Computed values

ZnHg₄Se₂Te₃ (I4̄m2, #119) was studied in hybrid DFT (HSE06), where its unit-cell volume equals 632.8 Å³ and its number of formula units Z equals 2.
Gd₂Al₃Ge₄ (Cmce, #64) was studied in DFT (r2SCAN), where its unit-cell volume equals 699.1 Å³, its number of formula units Z equals 4 and its volume per atom equals 19.42 Å³.
Within r2SCAN+SOC, Sn₅GeSi₃C (Cm, #8) is found to have a unit-cell volume (20 atoms) of 497.8 Å³.
La₂YCu₃O₆ (C2/m, #12) was studied in SevenNet-l3i5 (machine-learned potential), where its unit-cell volume (24 atoms) equals 419.1 Å³.
Within DFT (r2SCAN), Y₂(CN₂)₃ (yttrium cyanamide) (C2/m, #12) is found to have a unit-cell volume (Z = 2) of 280.3 Å³ and a volume per atom of 12.74 Å³.
C₁₂H₁₂CoO₆ (P2₁/c, #14) was studied in r2SCAN+rVV10, where its unit-cell volume equals 577.2 Å³, its number of formula units Z equals 2 and its volume per atom equals 9.310 Å³.
Sc₃GaN₄ (C2/m, #12) was studied in DFT (PBEsol) (remark: doubtful: it relaxed to a cell whose proportions differ from the given one's by over 8%), where its unit-cell volume equals 172.9 Å³ and its number of formula units Z equals 2.
NbNi₉Al₂ (P4/mmm, #123) was studied in DFT (PBEsol), where its unit-cell volume equals 134.5 Å³ and its number of atoms in the cell equals 12.
CaCNBi (R3m, #160) was studied in revPBE (remark: doubtful: it relaxed to a cell whose proportions differ from the given one's by over 8%), where its unit-cell volume (hexagonal axes, 12 atoms) equals 389.2 Å³ and its volume per atom equals 32.43 Å³.
Within DFT (r2SCAN), NbWB₂ (Amm2, #38) is found to have a unit-cell volume (8 atoms) of 86.56 Å³.
Within MACE-MPA-0 (machine-learned potential), 2-MnP4 (P-1) is found to have a unit-cell volume of 143.3 Å³ and a number of atoms in the cell of 10.
Ge2Si5C (Pmm2) was studied in SOGGA, where its unit-cell volume (8 atoms) equals 141.7 Å³.
L12 Pt3Pb (Pm-3m) was studied in DFT (PBEsol), where its unit-cell volume equals 67.34 Å³ and its number of formula units Z equals 1.
Within hybrid DFT (HSE06), Bi₂CuO₄ (bismuth cuprate) (P4/ncc, #130) is found to have a unit-cell volume (28 atoms) of 429.0 Å³ and a volume per atom of 15.32 Å³.
RaCuP (P6₃/mmc, #194) was studied in r2SCAN+rVV10, where its unit-cell volume (6 atoms) equals 146.6 Å³.
Within DFT (r2SCAN), ZrP (zirconium monophosphide) (P6₃/mmc, #194) is found to have a unit-cell volume (4 atoms) of 76.76 Å³.
fluorite-type CoSi2 (Fm-3m) was studied in PET-OMAD-S (machine-learned potential), where its unit-cell volume equals 150.0 Å³, its number of formula units Z equals 4 and its volume per atom equals 12.50 Å³.
Cu6SnWSe4S4 (Imm2) was studied in hybrid DFT (HSE06), where its unit-cell volume equals 692.2 Å³ and its number of atoms in the cell equals 32.
Au₃PbSi (Amm2, #38) was studied in DFT (PBEsol), where its unit-cell volume (10 atoms) equals 206.8 Å³.
Within hybrid DFT (HSE06), HfO (P-62m) is found to have a unit-cell volume of 74.56 Å³ and a number of atoms in the cell of 6.
perovskite SrVO₃ was studied in DFT (PBEsol), where its unit-cell volume (5 atoms) equals 55.56 Å³ and its volume per atom equals 11.11 Å³.
Within r2SCAN+rVV10, Mg₅GeAs₂ (R3̄m, #166) is found to have a unit-cell volume (hexagonal axes) of 507.4 Å³, a number of formula units Z of 3 and a volume per atom of 21.14 Å³.
Within r2SCAN+rVV10, alpha-Eu₂GeS₄ is found to have a unit-cell volume (Z = 2) of 335.6 Å³.
Within DFT (PBEsol), SrTiPt₂Al (I4̄m2, #119) is found to have a unit-cell volume (Z = 2) of 197.9 Å³.
Within rev-vdW-DF2, CdI2-type silicon(IV) sulfide is found to have a unit-cell volume (3 atoms) of 54.55 Å³ and a volume per atom of 18.18 Å³.
Within DFT (r2SCAN), Mg5PdCd4Si10P20 (I-4) is found to have a unit-cell volume of 1662 Å³ and a number of formula units Z of 2.
Within r2SCAN+rVV10, Tl₄CeY₃S₈ (R3̄m, #166) is found to have a unit-cell volume (hexagonal axes, 48 atoms) of 1265 Å³.
AgHP₂O₆ (R32, #155) was studied in MACE-MPA-0 (machine-learned potential), where its unit-cell volume (hexagonal axes) equals 251.0 Å³ and its number of formula units Z equals 3.
NaLiCaBr₄ (Pnma, #62) was studied in DFT (r2SCAN), where its unit-cell volume (Z = 4) equals 819.0 Å³.
Within PET-OMat-S (machine-learned potential), CaSi₂ (calcium disilicide) (P4₃32, #212) is found to have a unit-cell volume of 259.7 Å³ and a number of formula units Z of 4.
Within DFT (r2SCAN), Zr₃Pd₂Zn (P4/mmm, #123) is found to have a unit-cell volume (6 atoms) of 110.9 Å³.
Within DFT (PBE), BiF3 (Pnma) is found to have a unit-cell volume of 237.2 Å³ and a number of atoms in the cell of 16.